Task: estimate the r2SCAN result for Mg2RhIn3 (P63/mmc).
Answer: formation energy -0.2 eV per atom

Task: estimate the r²SCAN+rVV10 result for triclinic AuCu₃Cs₄Te₁₄Se₂ (P1, no. 1).
Answer: formation energy -0.4 eV per atom

Task: estimate the LAK result for tetragonal Cu₂Cs₃I (P4/mmm, no. 123) (remark: doubtful: it includes the strain energy of another functional's geometry).
Answer: formation energy -0.4 eV per atom

Task: estimate the r²SCAN+rVV10 result for triclinic Ca₂Al(OH)₆I·2H₂O (P1, no. 1).
Answer: formation energy -1.8 eV per atom

Q: What does r2SCAN give for AlGa3Sb2As2 (R3m)?
A: The formation energy is -0.3 eV per atom.

Task: estimate the SevenNet-0 (machine-learned potential) result for tetragonal Bi₅AlIn₄ (I-4, no. 82).
Answer: formation energy 0.0 eV per atom

Q: What does HSE06 give for cubic AlCuPd₂ (Fm-3m, no. 225) (remark: doubtful: it includes the strain energy of another functional's geometry)?
A: The formation energy is -0.8 eV per atom.

Q: What does SCAN give for TiZr2Si2 (P4/mbm) (remark: doubtful: it includes the strain energy of another functional's geometry)?
A: The formation energy is -0.9 eV per atom.

Task: estimate the r2SCAN result for monoclinic YTaP₂O₁₂Se (Cc, no. 9).
Answer: formation energy -2.4 eV per atom

Task: estimate the HSE06 result for hexagonal GaAl₅Ag₁₂ (P-62m, no. 189).
Answer: formation energy -0.1 eV per atom

Task: estimate the r²SCAN+rVV10 result for CuFe2O2F4 (P42/mnm).
Answer: formation energy -2.0 eV per atom

Q: What does r2SCAN give for ScZrSnC (P63mc)?
A: The formation energy is -0.8 eV per atom.

Task: estimate the r2SCAN result for PdSe (P42/mbc).
Answer: formation energy -0.4 eV per atom

Task: estimate the r2SCAN result for orthorhombic Pr₃TlO₆ (Cmc2₁, no. 36).
Answer: formation energy -2.9 eV per atom

Q: What does BLYP give for PbCd3Se2Te2 (Amm2) (remark: doubtful: it includes the strain energy of another functional's geometry)?
A: The formation energy is -0.5 eV per atom.

Q: What does rVV10 give for orthorhombic InSc₃O₄Cl₂Br₂ (Fmm2, no. 42)?
A: The formation energy is -2.7 eV per atom.

Task: estimate the r²SCAN+rVV10 result for triclinic C₁₄H₂₂O₄ (P-1, no. 2).
Answer: formation energy -0.3 eV per atom

Task: estimate the optPBE-vdW result for monoclinic Ga₃In₅P₈ (C2/m, no. 12) (remark: doubtful: it includes the strain energy of another functional's geometry).
Answer: formation energy 0.0 eV per atom

Q: What does r²SCAN+rVV10 give for Pb2US4Br (C2/m)?
A: The formation energy is -1.1 eV per atom.

Task: estimate the r2SCAN result for rhombohedral Au₄AgMg₂Ca (R-3m, no. 166).
Answer: formation energy -0.5 eV per atom

Q: What does PBEsol give for monoclinic VTi₃C₂Si₂ (Pm, no. 6)?
A: The formation energy is -0.8 eV per atom.

Q: What does r2SCAN give for Y3Sn7 (Cmmm)?
A: The formation energy is -0.5 eV per atom.

Q: What does MACE-MPA-0 (machine-learned potential) give for monoclinic Pd₂Mg₂TeSeO₁₂ (C2, no. 5)?
A: The formation energy is -1.3 eV per atom.

Q: What does MACE-MPA-0 (machine-learned potential) give for orthorhombic TiPtGeSi (Pmn2₁, no. 31)?
A: The formation energy is -0.6 eV per atom.